At the DFT (LDA) level, K₂AsF₅ (I4mm) shows a unit-cell volume of 245.2 Å³, a number of formula units Z of 2 and a volume per atom of 15.33 Å³.
At the r2SCAN+U level, NaCeTi₂O₆ (R32) shows a cell volume (hexagonal axes) of 342.6 Å³ and a number of atoms in the cell of 30.
According to DFT-PBEsol, VFeCoAu (Pmmm) (remark: doubtful) has a unit-cell volume of 49.95 Å³ and a number of formula units Z of 1.
According to N12, In3BP3Sb (P3m1) has a unit-cell volume (Z = 1) of 187.6 Å³.
At the DFT-r2SCAN level, BaV₂O₆·H₂O (P2₁2₁2₁) shows a volume of the conventional unit cell (48 atoms) of 651.4 Å³ and a volume per atom of 13.57 Å³.
At the MACE-MPA-0+D3(BJ) (machine-learned potential) level, Mg4Pb2Se5S (C2/m) shows a volume of the conventional unit cell of 537.1 Å³ and a number of formula units Z of 2.
At the r2SCAN+rVV10 level, HfSnMoTe6 (C2/m) shows a unit cell volume (36 atoms) of 1076 Å³.
According to r2SCAN+D3(BJ), CH4N2O (Pnma) has a unit cell volume of 253.5 Å³ and a number of atoms in the cell of 32.
At the HSE06+D3 level, Ga₂TeS (Pmma) shows a cell volume of 397.9 Å³ and a number of formula units Z of 4.
At the DFT-HSE06 level, K₃Cu₃MnF₁₂ (C2/c) shows a volume of the conventional unit cell of 1071 Å³ and a number of formula units Z of 4.
At the DFT-r2SCAN level, Sc2Cr2C3 (C2/m) shows a unit cell volume (Z = 2) of 164.2 Å³.
According to DFT-r2SCAN, CaSc₂O₄ (Pnma) has a volume of the conventional unit cell of 328.7 Å³, a number of atoms in the cell of 28 and a volume per atom of 11.74 Å³.
According to SCAN+rVV10, MoZn₆ (Fm3̄m) has a cell volume V (Z = 4) of 433.2 Å³.
According to DFT-PBE, cubic CdF₂ has a conventional cell volume of 164.5 Å³ and a number of formula units Z of 4.
According to DFT-PBE, SrRh (Cmcm) has a cell volume of 224.8 Å³ and a number of formula units Z of 4.
At the DFT-PBEsol level, CoRuGeSi (Pmn21) shows a unit-cell volume of 104.5 Å³ and a number of atoms in the cell of 8.